According to r2SCAN+rVV10 with HSE06 band edges, Al(001) on KMgF3(110) (cubic perovskite structure) has an E_c − E_F at the interface of 2.50 eV.